Calculated properties

anti-Ruddlesden–Popper Ca4As2O (I4/mmm, tetragonal); r2SCAN meta-GGA; volume: 22.6 Å³/atom